Computed values

r²SCAN+U+rVV10 predicts that tetragonal CoNiRb2Cl6 [P4/mmm] has a cell volume V (10 atoms) of 230.3 Å³ and a volume per atom of 23.03 Å³.

DFT-PBEsol predicts that rhombohedral Ni3Ge4 [R-3m] has a cell volume V (hexagonal axes) of 298.6 Å³, a number of formula units Z of 3 and a volume per atom of 14.22 Å³.

DFT-PBEsol gives rhombohedral AgK2Rb3Sb2 [R-3m] a cell volume V (hexagonal axes) of 914.4 Å³ and a number of atoms in the cell of 24.

DFT-PBEsol gives tetragonal AgCs2SbBr6 [I4/mmm] a cell volume V of 680.0 Å³, a number of formula units Z of 2 and a volume per atom of 34.00 Å³.

DFT-r2SCAN gives rhombohedral V6Ti2LaSr7O24 [R-3m] a cell volume V (hexagonal axes) of 1385 Å³ and a number of formula units Z of 3.

DFT-r2SCAN predicts that tetragonal Rh5WSc2B2 [P4/mbm] has a cell volume V (20 atoms) of 271.0 Å³.

r²SCAN+rVV10 predicts that CsNaY3(O2)F9 [P-6m2] has a cell volume V of 252.0 Å³ and a number of atoms in the cell of 16.

MACE-MPA-0 (machine-learned potential) gives orthorhombic In3KBr4 [Cmmm] a cell volume V of 611.9 Å³ and a number of atoms in the cell of 16.